Simulation summary

Crystal & Space group & Functional & N(E_F) [per eV per atom] \\
\hline
Hf2AlB6 & P6/mmm & r2SCAN & 0.15 \\
BaCaAs & I4/mmm & r2SCAN+rVV10 & 0.23 \\
Ba3Sc2TaO9 & P-3m1 & r2SCAN & 0.29 \\
LaCeVN4 & Cmcm & r2SCAN & 0.079 \\
Na3AuIn2 & Fd-3m & r2SCAN & 0.45 \\
Ca6CuSb2 & P-62m & r2SCAN+rVV10 & 0.13 \\
GaBi & C2/m & r2SCAN+rVV10 & 0.40 \\
Sr3Pt4In4 & Immm & r2SCAN & 0.43 \\
ordered V3Sn0.75Si0.25 & Pmmm & r2SCAN & 0.87 \\
Sr2Ir3Ge5 & Ibam & r2SCAN & 0.37 \\
HfRh6Zn5 & Cmmm & r2SCAN & 0.36 \\
antiperovskite Fe3PtN & - & r2SCAN & 0.66 \\
Sc3Co8Sn & P3m1 & r2SCAN & 0.74 \\
Mn2VTe4 & C2/m & r2SCAN & 0.38 \\
YRh5SnP2 & P4/mmm & r2SCAN & 0.29 \\
NbAgIn2 & P4/mmm & r2SCAN & 0.25 \\
ScZrPd2Zn2 & P-3m1 & r2SCAN & 0.61 \\
Nb6PdAu & Cmmm & r2SCAN & 0.89 \\
La2InSb & Cmcm & r2SCAN+rVV10 & 0.45 \\
NaEuAg2In4 & Amm2 & r2SCAN & 0.42 \\
NbCoRhZn & F-43m & r2SCAN & 0.41 \\
La2Ni3Cu & Fmmm & r2SCAN & 0.51 \\
LaAgAu2 & Fm-3m & r2SCAN & 0.36 \\
Sc2Rh4Ir2C & I4/mmm & r2SCAN & 0.48 \\
TaSi & Immm & r2SCAN & 0.14 \\
NiPt3Zn2 & P4/mmm & r2SCAN & 0.42 \\
V12CoSi3 & Pmmm & r2SCAN & 0.92 \\
SnMo6Te6 & C2/m & r2SCAN+rVV10 & 0.13 \\
Au2PdSn & P4/mmm & r2SCAN & 0.42 \\
Sc4Cu2GaAl & R-3m & r2SCAN & 0.59 \\
Ca2RhGa3 & R-3m & r2SCAN & 0.40 \\
YAuSi & Pmmm & r2SCAN & 0.37 \\